Calculated properties

## SrY$_{2}$ZnO$_{5}$ (space group P4/ncc)
PET-MAD, harmonic, at constant volume, on a structure that the potential relaxed and DFT didn't results
harmonic heat capacity at 298 K by a learned potential: 187.2 J/(mol K)

## Y$_{2}$TiN$_{2}$ (space group I4/mmm)
PET-OMat, harmonic, at constant volume, on a structure that the potential relaxed and DFT didn't results
harmonic heat capacity at 298 K by a learned potential: 104.5 J/(mol K)

## Mg$_{8}$FeAl$_{15}$O$_{32}$ (space group R$\bar{3}$m)
a learned potential, harmonic, at constant volume, on a structure that the potential relaxed and DFT didn't results
harmonic heat capacity at 298 K by a learned potential: 913 J/(mol K)

## K$_{2}$BaYSe$_{3}$I (space group P2$_{1}$/m)
a learned potential, harmonic, at constant volume, without any electrons' part, on a structure that the potential relaxed and DFT didn't results
harmonic heat capacity at 298 K by a learned potential: 194.4 J/(mol K)

## BiGaO3 (space group Pmc21)
a learned potential, harmonic, at constant volume, without any electrons' part, on a structure that the potential relaxed and DFT didn't results
harmonic heat capacity at 298 K by a learned potential: 98.5 J/(mol K)

## BiAuO(SO$_{4}$) (space group P2$_{1}$/c)
PET-MAD, harmonic, at constant volume, on a structure that the potential relaxed and DFT didn't results
harmonic heat capacity at 298 K by a learned potential: 144.0 J/(mol K)

## Gd$_{2}$RuO$_{5}$ (space group Pnma)
PET-OMat, harmonic, at constant volume, on a structure that the potential relaxed and DFT didn't results
harmonic heat capacity at 298 K by a learned potential: 164.8 J/(mol K)

## ordered BeSiAs$_{1.5}$P$_{0.5}$ (space group C2)
a learned potential, harmonic, at constant volume, without any electrons' part, on a structure that the potential relaxed and DFT didn't results
harmonic heat capacity at 298 K by a learned potential: 78.8 J/(mol K)

## Cu$_{4}$MoO$_{5}$ (space group P42$_{1}$2)
PET-MAD, harmonic, at constant volume, on a structure that the potential relaxed and DFT didn't results
harmonic heat capacity at 298 K by a learned potential: 197 J/(mol K)

## GdIn$_{2}$O$_{4}$ (space group Cm)
PET-OMat, harmonic, at constant volume, on a structure that the potential relaxed and DFT didn't results
harmonic heat capacity at 298 K by a learned potential: 147.7 J/(mol K)

## Ni$_{3}$InGeSi (space group P$\bar{6}$m2), element: In
a learned potential, harmonic, at constant volume, without any electrons' part, on a structure that the potential relaxed and DFT didn't results
harmonic heat capacity at 298 K by a learned potential: 137.4 J/(mol K)

## Al$_{2}$TeO$_{6}$ (space group P4$_{2}$/mnm)
a learned potential, harmonic, at constant volume, without any electrons' part, on a structure that the potential relaxed and DFT didn't results
harmonic heat capacity at 298 K by a learned potential: 143.1 J/(mol K)

## SrCuSb2O5 (space group P-3)
PET-MAD, harmonic, at constant volume, on a structure that the potential relaxed and DFT didn't results
harmonic heat capacity at 298 K by a learned potential: 174.6 J/(mol K)

## Ca$_{2}$Ga(CN$_{2}$)$_{2}$N (space group Cm)
PET-MAD, harmonic, at constant volume, on a structure that the potential relaxed and DFT didn't results
harmonic heat capacity at 298 K by a learned potential: 174 J/(mol K)

## Zn$_{3}$ZrS$_{5}$ (space group Pmn2$_{1}$)
PET-MAD, harmonic, at constant volume, on a structure that the potential relaxed and DFT didn't results
harmonic heat capacity at 298 K by a learned potential: 203.4 J/(mol K)

## AgTiVO$_{5}$ (space group P2$_{1}$/c)
PET-MAD, harmonic, at constant volume, on a structure that the potential relaxed and DFT didn't results
harmonic heat capacity at 298 K by a learned potential: 154.4 J/(mol K)